Simulation summary

ClO₄RuSr (P-1), ruthenium-99 Mössbauer spectra / DFT (r2SCAN) / ruthenium isomer shift referenced to metallic ruthenium: 0.74 mm/s / Ru quadrupole coupling constant: -0.93 mm/s / principal component of the electric field gradient at the ruthenium site: -12.0 ×10²¹ V/m² / electric field gradient asymmetry η at the ruthenium nucleus: 0.36
CaO₆Sr₂W (P2₁/c) / DFT (r2SCAN) / principal component of the electric field gradient at the strontium site: -4.49 ×10²¹ V/m² / electric field gradient asymmetry η at the strontium nucleus: 0.18 / Sr quadrupolar coupling magnitude: 33.1 MHz / highest pure quadrupole resonance frequency of strontium: 5.50 MHz / principal component of the electric field gradient at the calcium site: 0.60 ×10²¹ V/m² / electric field gradient asymmetry η at the calcium nucleus: 0.69
O₆Sn₅ (P2₁/c), neutral point defect Va_O, site 4e at 0.46 0.19 0.13, O-rich / r2SCAN+rVV10 / formation energy before relaxation: 4.28 eV / ΔM_tot: 0.0 μB
BaS₈Ti₄ (R-3m) / DFT (r2SCAN) / magnetisation μ0M: 0.021 T / spin polarisation at the Fermi level: 3 %
B₂GeO₆V (R-3) / hybrid DFT (HSE06) / largest sphere-integrated V moment magnitude: 2.32 μB
MgHfZr2 (P4/mmm) / DFT (r2SCAN) / mean Bader effective charge QB of Hf: 0.06 e / mean Bader effective charge QB of Zr: -0.53 e
FeNi3Al4 (P4/mmm), +2.4% biaxial strain in the (100) plane / hybrid DFT (HSE06) / V/N: 11.9 Å^3/atom
GaO₆Sc₃ (Cmc2₁) / DFT (r2SCAN) / enthalpy of formation: -3.35 eV per atom
Cs2Tl3OsO6 (C2/m) / hybrid DFT (HSE06) / theoretical minimum direct band gap: 0.39 eV
PtSi2 (Fm-3m) / DFT (r2SCAN) / magnetic moment per atom: 0.00 μ_B/atom
CaFeGe₂Mn(103) (I-4m2) / DFT (r2SCAN) / surface formation energy: 0.99 J m⁻²
F₆NiSr (R-3) / DFT (r2SCAN) / enthalpy of formation: -2.75 eV per atom
CuScSi (P-62m) / HSE06 with spin–orbit coupling / ratio of a-axis electrical conductivity to relaxation time at 300 K without doping: 66 ×10¹⁸ per Ω m s / ratio of a-axis electrical conductivity to relaxation time at 600 K without doping: 66 ×10¹⁸ per Ω m s / ratio of a-axis electrical conductivity to relaxation time at 900 K without doping: 67 ×10¹⁸ per Ω m s / undoped conductivity σ along lattice vector c divided by scattering time τ at 300 K: 180 ×10¹⁸ per Ω m s / undoped conductivity σ along lattice vector c divided by scattering time τ at 600 K: 170 ×10¹⁸ per Ω m s / undoped conductivity σ along lattice vector c divided by scattering time τ at 900 K: 170 ×10¹⁸ per Ω m s
Cu6CrO8 (Pm-3) / r2SCAN+U / phonon free energy at 50 K: 65 meV/atom / phonon free energy at 100 K: 63 meV/atom / phonon free energy at 200 K: 55 meV/atom / phonon free energy at 298 K: 39 meV/atom / phonon free energy at 600 K: -46 meV/atom / phonon free energy at 1000 K: -214 meV/atom
Ca2Ti3O8 (C2/m), at 15 GPa / SCAN+rVV10 / theoretical direct gap Eg,dir: 3.547 eV
Al₀.₉₆₉B₀.₀₃₁As (F-43m), disordered solid solution / DFT (r2SCAN) / enthalpy of formation: -0.59 eV per atom